DFT results

Calculations on NiFeOF$_3$ (space group Pmmm) with r2SCAN+U yield a volume of the unit cell of 132.1 Å³ and a number of formula units Z of 2.
With GAM, we obtain for Zr$_2$V$_2$SiGe (space group I4mm) a unit cell volume of 194.2 Å³, a number of formula units Z of 2 and a volume per atom of 16.18 Å³.
With r2SCAN+U, we obtain for Ni$_3$V$_2$O$_8$ (space group Cmce) a unit cell volume (Z = 4) of 555.9 Å³.
Calculations on ordered BeSiP$_{0.5}$Sb$_{0.5}$As (space group P1) with MACE-MPA-0 (machine-learned potential) yield a conventional cell volume of 317.9 Å³, a number of atoms in the cell of 16 and a volume per atom of 19.87 Å³.
With r2SCAN+rVV10, we obtain for Mn$_2$TeO$_6$ (space group P$\bar{3}$1c) a cell volume (18 atoms) of 196.7 Å³ and a volume per atom of 10.93 Å³.
With r²SCAN, we obtain for Sr$_3$Ag$_3$Al$_8$ (space group Immm) a cell volume V of 608.4 Å³ and a number of formula units Z of 2.
With LDA, we obtain for ordered InP$_{0.5}$As$_{0.375}$Sb$_{0.125}$ (space group P3m1) a cell volume (16 atoms) of 431.3 Å³.
Calculations on rhombohedral LaGaO$_3$ with r2SCAN+D3(BJ) yield a volume of the conventional unit cell (hexagonal axes) of 350.4 Å³ and a number of atoms in the cell of 30.
Calculations on Sr₃RuMoO₇ (space group I4mm, no. 107) with r²SCAN yield a unit cell volume of 319.2 Å³ and a number of atoms in the cell of 24.
Calculations on AlHfF$_7$ (space group P2$_1$/c) with r²SCAN yield a unit-cell volume of 412.9 Å³ and a number of atoms in the cell of 36.
Calculations on CoFeMoO$_6$ (space group P$\bar{4}$2$_1$m) with r2SCAN+rVV10 yield a volume of the conventional unit cell (18 atoms) of 177.5 Å³.
Calculations on ordered GaP$_{0.75}$Sb$_{0.25}$ (space group Amm2) with GGA-PBE yield a unit cell volume of 368.2 Å³ and a number of atoms in the cell of 16.
Calculations on hcp Hf with optB86b-vdW yield a unit cell volume of 43.79 Å³ and a number of atoms in the cell of 2.
With rev-vdW-DF2, we obtain for Y$_6$C$_3$Se$_2$ (space group C2/m) a cell volume of 463.1 Å³ and a number of atoms in the cell of 22.
Calculations on NbRh (space group P4/mmm) with r²SCAN yield a unit-cell volume (2 atoms) of 31.26 Å³.
With MS0, we obtain for NiWB2 (space group Pm) a cell volume V (4 atoms) of 36.76 Å³.
Calculations on Ca2Rh2In (space group Immm) with r²SCAN yield a conventional cell volume of 219.2 Å³ and a number of atoms in the cell of 10.
Calculations on MnP-type WP with GGA-PBE yield a volume of the conventional unit cell of 117.7 Å³, a number of formula units Z of 4 and a volume per atom of 14.71 Å³.
With r²SCAN, we obtain for ZrTaCoNi$_3$ (space group R3m) a unit cell volume (hexagonal axes, Z = 3) of 235.9 Å³.
With r²SCAN, we obtain for HfN (space group Pm$\bar{3}$m) a cell volume V of 85.68 Å³ and a number of atoms in the cell of 6.
With r2SCAN+rVV10, we obtain for RuMoBr$_6$ (space group P4$_2$/m) a conventional cell volume (Z = 2) of 444.6 Å³.
With HSE, we obtain for ordered Zr$_{0.75}$Ti$_{0.25}$O$_2$ (space group Fmm2) a cell volume V (48 atoms) of 526.1 Å³.
Calculations on C5H7N3OS2 (space group P-1) with r2SCAN+rVV10 yield a unit cell volume (Z = 2) of 367.2 Å³.
With r2SCAN+rVV10, we obtain for zinc-blende ZnS (space group F$\bar{4}$3m) a cell volume of 155.0 Å³ and a number of formula units Z of 4.
Calculations on PbSnF$_8$ (space group Pmma) with r2SCAN+rVV10 yield a cell volume (20 atoms) of 244.6 Å³.
Calculations on Sc$_5$Ga$_3$N$_8$ (space group R$\bar{3}$m) with GGA-PBEsol yield a volume of the unit cell (hexagonal axes) of 503.1 Å³ and a number of formula units Z of 3.
With MACE-MPA-0 (machine-learned potential), we obtain for KLaHf2O6 (space group Amm2) a volume of the conventional unit cell of 282.2 Å³, a number of formula units Z of 2 and a volume per atom of 14.11 Å³.
With r²SCAN, we obtain for KZnP (space group P4/nmm) a volume of the unit cell (Z = 2) of 134.4 Å³.
With r²SCAN, we obtain for HfNbAs (space group Pnma) a volume of the unit cell (Z = 4) of 215.0 Å³.
With r2SCAN+U, we obtain for Mn$_2$F$_5$ (space group C2/m) a conventional cell volume of 186.8 Å³ and a number of formula units Z of 2.
Calculations on Ag$_7$Au$_5$In$_2$Sn$_2$ (space group I$\bar{4}$2m) with LDA yield a unit-cell volume (Z = 2) of 564.6 Å³.
With LDA, we obtain for NbW$_3$ (space group Immm) a volume of the unit cell of 125.6 Å³, a number of atoms in the cell of 8 and a volume per atom of 15.70 Å³.